Computed values

Task: estimate the r2SCAN meta-GGA result for ordered Mg0.75Hg0.25S (P-3m1).
Answer: cell volume (8 atoms) 162.6 Å³